DFT results

| compound | symmetry | theory | result |
|---|---|---|---|
| tetragonal ZrGaAl2 | I4/mmm, tetragonal | PET-OMAD-S (machine-learned potential) | volume of the unit cell (8 atoms) 137.7 Å³; volume per atom 17.21 Å³ |
| rhombohedral ordered In0.2Ga0.8N | R3m, rhombohedral | PET-OMAD-S (machine-learned potential) | volume of the unit cell (hexagonal axes) 365.3 Å³; number of atoms in the cell 30 |